First-principles data

HSE06 hybrid DFT predicts that NaLaSe2 in P-3m1 has a computed VBM–CBM gap of 2.9 eV.